- tetragonal CrRhPd6 (space group P4/mmm, #123): DFT (PBEsol) (remark: doubtful) net magnetic moment 0.0 μB/atom
- AlGaN2(100) [Pmc2_1] [wurtzite (11-20)] on zinc germanium nitride (010) [Pna2_1]: r²SCAN+rVV10 with HSE06 band edges valence offset (film less substrate) -0.45 eV, conduction offset (film less substrate) 0.67 eV
- cubic Cu3AuI4 (space group P-43m, #215): PBEsol+SOC hole mass (harmonic mean over directions) 0.191 m_e
- Ca5AgAu4 (space group P4/mmm): r2SCAN meta-GGA states at Fermi level with spin-orbit coupling 0.65 per eV per atom
- hafnium trisulfide (001) [P2_1/m] on a CaMgC2O6(21-34) [R-3] substrate: r²SCAN+rVV10 work of separation 0.261 J/m², shortest distance across 2.90 Å, interface dipole -0.263 eV
- tetragonal Mg2Pd2CuZn5 (space group P4/mbm, #127): r2SCAN meta-GGA mean Bader basin volume (Mg) 6.3 Å³, mean Bader basin volume (Pd) 22.4 Å³, mean Bader basin volume (Cu) 15.9 Å³, mean Bader basin volume (Zn) 16.5 Å³
- hexagonal Mg6CuGa2 (space group P-62m, #189), neutral V_{Ga}, supercell of 27 atoms: DFT-LDA density of states within about 0.4 eV of the Fermi level 0.354 states/eV per atom
- palladium tetrafluoride (100) [Fdd2] on a tin dioxide (101) [P4_2/mnm] substrate, fit 2: r²SCAN+rVV10 shortest distance across 1.89 Å
- SrTiO3, Ag migration by the interstitial mechanism, tetragonal, charge +1: r2SCAN meta-GGA (remark: this method missed its lab check) migration barrier (in all three dimensions) 1.29 eV
- trigonal TiTaTe4 (space group P-3m1, #164): r²SCAN+rVV10 formation energy -0.6 eV/atom
- BaSrGe2 (space group Pmc21): r2SCAN meta-GGA mean Bader charge (Ba) 1.10 e, mean Bader charge (Sr) 1.31 e, mean Bader charge (Ge) -1.21 e
- triclinic ordered K0.5Li0.5NpBr4 (space group P-1, #2): r²SCAN+U formation energy -1.9 eV/atom